## ThCr2Si2-type Co2RbSe2 (space group I4/mmm)
DFT-r2SCAN results
unit cell volume (10 atoms): 219.2 Å³

## orthorhombic Cu2LaNi3 (space group Cmmm)
DFT-HSE06 results
cell volume (Z = 2): 175.7 Å³
volume per atom: 14.64 Å³

## tetragonal Ba2GaPdRh (space group P4/nmm)
PET-MAD-S 1.6 (machine-learned potential) results
cell volume (10 atoms): 295.2 Å³

## tetragonal GeRh4Sc2Sn (space group P4/nmm)
DFT-r2SCAN results
unit cell volume: 249.8 Å³
number of formula units Z: 2

## monoclinic Al4InP2Sb3 (space group Cm)
DFT-r2SCAN results
unit cell volume: 527.4 Å³
number of formula units Z: 2

## cubic LiNbRu2 (space group Fm-3m)
optPBE-vdW results
unit cell volume: 229.6 Å³
number of atoms in the cell: 16

## orthorhombic PtSrZn (space group Pnma)
DFT-r2SCAN results
unit cell volume: 261.0 Å³
number of atoms in the cell: 12

## orthorhombic AlCoPtTi (space group Pmmm)
DFT-r2SCAN results
cell volume: 54.71 Å³
number of formula units Z: 1

## monoclinic Cl2Ga4Te7 (space group P2/m)
r2SCAN+rVV10 results
unit-cell volume (13 atoms): 400.5 Å³

## orthorhombic NiPtRu2Si4 (space group Amm2)
DFT-r2SCAN results
cell volume: 208.7 Å³
number of formula units Z: 2
volume per atom: 13.04 Å³

## half-Heusler LiPZn
PET-MAD-S 1.6 (machine-learned potential) results
cell volume V (Z = 4): 186.2 Å³

## orthorhombic Al2As3In2N (space group Pmm2)
DFT-PBEsol results
unit cell volume (Z = 1): 172.3 Å³

## tetragonal Fe2Mn2RhZn (space group P4/nmm)
DFT-r2SCAN results
volume of the unit cell (Z = 2): 157.9 Å³

## rhombohedral Co3GaMn2S8 (space group R-3m)
DFT-PBEsol results
remark: not the ground state
volume of the conventional unit cell (hexagonal axes): 664.5 Å³
number of formula units Z: 3

## rhombohedral Cd2Mg2NaP3 (space group R-3m)
DFT-PBEsol results
unit-cell volume (hexagonal axes): 519.7 Å³
number of formula units Z: 3

## TiMnCu4Zn2 (space group P4/mmm)
DFT-r2SCAN results
cell volume V (Z = 1): 103.8 Å³

## orthorhombic Ge2KPt3 (space group Cmcm)
DFT-r2SCAN results
cell volume: 505.7 Å³
number of formula units Z: 4

## AlB2-type CaSi2 (space group P6/mmm)
PBE+D3(BJ) results
unit cell volume: 58.98 Å³
number of formula units Z: 1

## hexagonal GaMnOs6 (space group P-6m2)
DFT-HSE06 results
unit cell volume: 107.5 Å³
number of formula units Z: 1

## orthorhombic NbNi4V (space group Cmmm)
DFT-PBEsol results
remark: doubtful: it relaxed to a cell whose proportions differ from the given one's by over 8%
unit cell volume: 144.2 Å³
number of atoms in the cell: 12

## orthorhombic CO2 (space group C222_1)
PET-OMAD-S (machine-learned potential) results
unit-cell volume (Z = 8): 189.5 Å³

## TbOBr (space group P4/nmm)
DFT-PBE results
unit cell volume: 141.1 Å³
number of atoms in the cell: 6

## trigonal FeMn2Pt9 (space group P-3m1)
DFT-r2SCAN results
unit cell volume (12 atoms): 178.4 Å³

## cubic F6FeKTl2 (space group Fm-3m)
PBE+U results
unit cell volume: 734.0 Å³
number of atoms in the cell: 40

## orthorhombic AgK3S2 (space group Ibam)
r2SCAN+rVV10 results
unit cell volume: 742.1 Å³
number of formula units Z: 4

## Bi4O4TeS (space group Cmmm)
DFT-HSE06 results
unit cell volume (20 atoms): 378.1 Å³

## CeY4S7 (space group Cm)
DFT-r2SCAN results
unit-cell volume: 566.6 Å³
number of atoms in the cell: 24
volume per atom: 23.61 Å³

## tetragonal Al2Te3 (space group I4_1md)
DFT-PBEsol results
cell volume (20 atoms): 692.5 Å³

## cubic Ba2O6ScZr (space group Fm-3m)
DFT-r2SCAN results
unit-cell volume (Z = 4): 590.6 Å³

## orthorhombic AlCu9Gd2 (space group Cmmm)
PBE+U results
unit cell volume: 374.4 Å³
number of formula units Z: 2

## hexagonal C2CdGeZr4 (space group P-6m2)
DFT-PBE results
unit cell volume (8 atoms): 139.8 Å³
volume per atom: 17.48 Å³

## PtCu2 (space group Pmmm)
DFT-r2SCAN results
volume of the conventional unit cell (Z = 4): 154.1 Å³
volume per atom: 12.84 Å³